Calculations on CaGeN2 (space group R-3m) with PBEsol yield a conventional cell volume (hexagonal axes, 12 atoms) of 206.8 Å³.
With r2SCAN, we obtain for HgMoO4 (space group C2/c) a conventional cell volume of 330.7 Å³ and a number of atoms in the cell of 24.
With r²SCAN+U, we obtain for NaAg2MnCl6 (space group P1) a conventional cell volume (Z = 1) of 233.8 Å³ and a volume per atom of 23.38 Å³.
With HSE06, we obtain for CuZn2ScS4 (space group I-42m) a conventional cell volume (Z = 2) of 330.4 Å³.
Calculations on CrVO3 (space group R-3) with r²SCAN+rVV10 yield a conventional cell volume (hexagonal axes, Z = 6) of 292.2 Å³.
With TPSS, we obtain for As2BeMgP2Sn2 (space group P1) a conventional cell volume (Z = 1) of 191.2 Å³ and a volume per atom of 23.90 Å³.
With PET-MAD-S 1.6+D3(BJ) (machine-learned potential), we obtain for AlAs2Ga (space group P21/m) a conventional cell volume of 183.5 Å³, a number of atoms in the cell of 8 and a volume per atom of 22.94 Å³.
Calculations on Cd2SeTe2Zn (space group Cc) with r²SCAN+rVV10 yield a conventional cell volume (24 atoms) of 721.2 Å³.
Calculations on Ag3Pb (space group Pm-3m) with PET-OMAD-S (machine-learned potential) yield a conventional cell volume (4 atoms) of 77.25 Å³.
Calculations on GeSb2Te4 (GST124) (space group R3m) with rev-vdW-DF2 yield a conventional cell volume (hexagonal axes) of 654.7 Å³ and a number of formula units Z of 3.
With r²SCAN+rVV10, we obtain for CsTeO3 (space group R3m) a conventional cell volume (hexagonal axes, Z = 6) of 518.1 Å³.
Calculations on BaMg2N2 (space group P-3m1) with PBEsol yield a conventional cell volume (5 atoms) of 77.60 Å³ and a volume per atom of 15.52 Å³.
With r2SCAN, we obtain for AgLaPd2 (space group Pmmn) a conventional cell volume of 164.3 Å³, a number of formula units Z of 2 and a volume per atom of 20.54 Å³.
With HSEsol, we obtain for AsK3Se11Ta2 (space group Cc) a conventional cell volume (68 atoms) of 1880 Å³.
Calculations on Ba2GeTe4 (space group P21/m) with PET-OMat-S (machine-learned potential) yield a conventional cell volume (14 atoms) of 553.8 Å³ and a volume per atom of 39.56 Å³.
Calculations on Dy(IO3)3 (dysprosium iodate) (space group P21/c) with r2SCAN yield a conventional cell volume of 788.8 Å³ and a number of atoms in the cell of 52.
With HSE03, we obtain for Na3Te4V (space group I-43m) a conventional cell volume of 495.8 Å³ and a number of atoms in the cell of 16.
With HSE06+D3(BJ), we obtain for SSeW (space group R3m) a conventional cell volume (hexagonal axes, Z = 3) of 159.2 Å³ and a volume per atom of 17.68 Å³.
With HSE06, we obtain for AgAs2Ga3S2 (space group P-4m2) a conventional cell volume (Z = 1) of 179.8 Å³ and a volume per atom of 22.47 Å³.
With r²SCAN+U, we obtain for NaO8V4 (space group Cm) a conventional cell volume of 286.3 Å³ and a number of formula units Z of 2.
Calculations on Br6HoRbSr (space group P-31c) with r²SCAN+rVV10 yield a conventional cell volume of 693.7 Å³ and a number of atoms in the cell of 18.
With MS-PBEl, we obtain for Cd5S3SeTe (space group R3m) a conventional cell volume (hexagonal axes, 30 atoms) of 853.1 Å³.
With LDA, we obtain for TlOCl (thallium oxychloride) (space group Pmmn) a conventional cell volume (Z = 2) of 120.3 Å³ and a volume per atom of 20.06 Å³.
Calculations on tetragonal NaNbO3 (space group P4/mbm) with PBEsol yield a conventional cell volume of 118.9 Å³ and a number of atoms in the cell of 10.